DFT results

According to r²SCAN, tetragonal Rh6WMg (P4/mmm, tetragonal) has a 5d-projected local density of states at the Fermi level per eV per tungsten atom of 0.63 and a 4d-projected local density of states at the Fermi level per eV per rhodium atom of 0.80.

At the r²SCAN level, monoclinic Ir5Co2La12 (C2/m, monoclinic) shows a 5d-projected local density of states at the Fermi level per eV per lanthanum atom of 0.81, a 4f-projected local density of states at the Fermi level per eV per lanthanum atom of 0.076, a 3d-projected local density of states at the Fermi level per eV per cobalt atom of 0.36 and a 5d-projected local density of states at the Fermi level per eV per iridium atom of 0.19.

According to r²SCAN, PdAg6Au5 (Immm) has a 4d-projected local density of states at the Fermi level per eV per palladium atom of 0.21, a 4d-projected local density of states at the Fermi level per eV per silver atom of 0.041 and a 5d-projected local density of states at the Fermi level per eV per gold atom of 0.053.

According to r²SCAN, tetragonal ordered SrPt2Ge1.5Si0.5 (P-4m2, tetragonal) has a 4d-projected local density of states at the Fermi level per eV per strontium atom of 0.37, a 5d-projected local density of states at the Fermi level per eV per platinum atom of 0.31, a 4s-projected local density of states at the Fermi level per eV per germanium atom of 0.043, a 4p-projected local density of states at the Fermi level per eV per germanium atom of 0.42 and a 3p-projected local density of states at the Fermi level per eV per silicon atom of 0.34.

According to r²SCAN, tetragonal Pt2TaTi (P4/mmm, tetragonal) has a 3d-projected local density of states at the Fermi level per eV per titanium atom of 0.76, a 5d-projected local density of states at the Fermi level per eV per tantalum atom of 0.74 and a 5d-projected local density of states at the Fermi level per eV per platinum atom of 0.25.

At the r²SCAN level, hexagonal PtBa (P6_3/mmc, hexagonal) shows a 5d-projected local density of states at the Fermi level per eV per barium atom of 0.28 and a 5d-projected local density of states at the Fermi level per eV per platinum atom of 0.058.

According to r²SCAN, monoclinic Al7Pt4Ca3 (C2/m, monoclinic) has a 3d-projected local density of states at the Fermi level per eV per calcium atom of 0.30, a 5d-projected local density of states at the Fermi level per eV per platinum atom of 0.19 and a 3p-projected local density of states at the Fermi level per eV per aluminum atom of 0.36.

At the r²SCAN level, monoclinic Al3RuY3 (C2/m, monoclinic) shows a 4d-projected local density of states at the Fermi level per eV per yttrium atom of 0.78, a 4d-projected local density of states at the Fermi level per eV per ruthenium atom of 0.54 and a 3p-projected local density of states at the Fermi level per eV per aluminum atom of 0.38.